crystal & space group & system & functional & remark & result \\
\hline
ZrNi2Cu & Pmmn & - & r²SCAN & - & ε_2^inter(0.5 eV) 41; ε_2^inter(0.75 eV) 36; ε_2^inter(1 eV) 33; ε_2^inter(1.25 eV) 30; ε_2^inter(1.5 eV) 27; ε_2^inter(2 eV) 25 \\
PuBrCl2 & Cc & - & r2SCAN+U & - & Pu local moment 4.73 μ_B; Br local moment -0.04 μ_B \\
w-aluminum nitride & - & complex of a beryllium substitutional on aluminum and a missing aluminum atom & HSE06 & Be_Al–v_Al(+2) can rearrange into a lower defect; the host may rearrange around Be_Al–v_Al(+2); Be_Al–v_Al(+1) can rearrange into a lower defect; the host may rearrange around Be_Al–v_Al(+1); Be_Al–v_Al can rearrange into a lower defect & double donor level (2+/+) above E_v 0.84 eV; double donor level (2+/+) below E_c 4.76 eV \\
BaCa6Mg & R-3m & - & r²SCAN & - & energy above the ground-state hull 73 meV atom⁻¹; cohesion energy 1.98 eV per atom; mass per unit volume 1.97 g/cm³ \\
LaAu6In & Pmm2 & - & r²SCAN & - & real part of the dielectric function at 633 nm -14; imaginary part of the dielectric function at 633 nm 14 \\
strontium magnesium tungstate & I4/m & - & r²SCAN & - & average Sr vibrational frequency ω_av 126 cm^-1; average Mg vibrational frequency ω_av 347 cm^-1; average W vibrational frequency ω_av 198 cm^-1; average O vibrational frequency ω_av 425 cm^-1 \\
Pt3Rh2Se10 & P-3m1 & - & HSE06 & - & computed E_g (with SOC) 0.00 eV \\
Gd2Cu(SeO3)4 & P21/c & - & r2SCAN shifted to the HSE06 gap & - & direct absorption onset at α = 1 μm⁻¹ 4.14 eV; computed absorption onset energy minus bandgap 0.28 eV; direct absorption onset at α = 10 μm⁻¹ 5.65 eV; direct absorption coefficient at 589 nm 0.00 per μm; ideal solar cell efficiency for a 0.5 μm thick absorber with direct absorption only 0.0 % \\
NaBeSb & P63/mmc & - & LDA & - & max. Γ phonon freq. (computed cell) 544.8 cm^-1 \\
La2ScIr3Ge4 & P-4m2 & - & r²SCAN & - & lanthanum 5d density of states at the Fermi energy per eV per lanthanum atom 0.51; lanthanum 4f density of states at the Fermi energy per eV per lanthanum atom 0.12; scandium 3d density of states at the Fermi energy per eV per scandium atom 0.61; iridium 5d density of states at the Fermi energy per eV per iridium atom 0.59; germanium 4s density of states at the Fermi energy per eV per germanium atom 0.043; germanium 4p density of states at the Fermi energy per eV per germanium atom 0.38 \\
TaNbV2O6 & R3 & - & r2SCAN+U & - & average Ta vibrational frequency ω_av 163 cm^-1; average Nb vibrational frequency ω_av 208 cm^-1; average V vibrational frequency ω_av 254 cm^-1; average O vibrational frequency ω_av 435 cm^-1 \\
MgCd3Zr4Zn4 & I4mm & - & PBEsol & - & formation energy -0.13 eV per atom \\
Bi2Ga4O9 & Pbam & electrons & HSE06 with spin–orbit coupling & - & thermoelectric power at 900 K and a carrier density of 1e+18 cm⁻³ -626 μV/K; thermoelectric power at 900 K and a carrier density of 1e+19 cm⁻³ -428 μV/K; thermoelectric power at 900 K and a carrier density of 1e+20 cm⁻³ -239 μV/K; thermoelectric power at 900 K and a carrier density of 1e+21 cm⁻³ -89 μV/K \\
LaCoZn2Ga & P4/mmm & - & r²SCAN & - & μ_0M 0.11 T; spin polarization at the Fermi level -20 % \\
Ti2Rh3Ir3 & Pm & - & r²SCAN & - & small-sphere absorption in water over the 400–700 nm range 5.9 μm²/μm³; small-sphere absorption in water over the 700–1350 nm range 3.3 μm²/μm³ \\
Ca3GeSe4 & Pmm2 & - & r2SCAN+rVV10 & - & formation energy -1.78 eV per atom \\
Mg6NiCrO8 & P4/mmm & - & r2SCAN+U & - & V_zz(Ni) -3.97 ×10²¹ V/m²; asymmetry parameter of the electric field gradient at Ni 0.00; Ni NQCC (absolute value) 15.5 MHz; highest NQR transition frequency for Ni 7.77 MHz; V_zz(Cr) -9.50 ×10²¹ V/m²; asymmetry parameter of the electric field gradient at Cr 0.00 \\
MgInBi & F-43m & - & r2SCAN+rVV10 & - & B/G 3.92; longitudinal elastic wave velocity (v_l) 2.87 km s⁻¹; transverse elastic wave velocity v_t 1.25 km s⁻¹; average sound velocity 1.41 km s⁻¹; Debye temperature 137 K; minimum lattice thermal conductivity κ_min 0.32 W/(m K) \\
Ag2GaBS4 & I-4 & - & r²SCAN & - & average on-site IFC (Ag) 48 N/m; average on-site IFC (Ga) 175 N/m; average on-site IFC (B) 207 N/m; average on-site IFC (S) 174 N/m \\
Si2N2O & Cmc21 & P on Si's site & HSE06 & - & metastable donor level (+/0) above E_v 5.40 eV; metastable donor level (+/0) below E_c 1.21 eV; metastable acceptor level (0/-) above E_v 3.97 eV; metastable acceptor level (0/-) below E_c 2.64 eV; metastable double acceptor level (-/2-) above E_v 6.38 eV; metastable double acceptor level (-/2-) below E_c 0.23 eV \\
Sc6PtSn2 & P-62m & - & r²SCAN & - & reflectance dip wavelength 440 nm; reflectance at the dip minimum 39 % \\
cristobalite-type BPO4 & I-4 & interstitial O, in the growth that favours it most & r2SCAN with HSE06 band edges & further charges may be stable & formation energy at the VBM for charge state +1 2.25 eV; formation energy at the VBM for charge state 0 3.93 eV; formation energy at the VBM for charge state -1 8.74 eV; formation energy at the VBM for charge state -2 14.88 eV \\
Na2ZnSi3O8 & P21 & - & r²SCAN & signs depend on the cell's orientation & ionic Pockels coefficient r32 -0.20 pm/V; ionic Pockels coefficient r12 -0.23 pm/V; ionic Pockels coefficient r61 -0.19 pm/V; ionic Pockels coefficient r22 0.15 pm/V; ionic Pockels coefficient r52 -0.11 pm/V; ionic Pockels coefficient r41 -0.10 pm/V \\
Fe6GaSi & P4/mmm & - & r²SCAN & - & Fe RMS displacement per axis at 0 K 0.040 angstrom; Ga RMS displacement per axis at 0 K 0.038 angstrom; Si RMS displacement per axis at 0 K 0.048 angstrom \\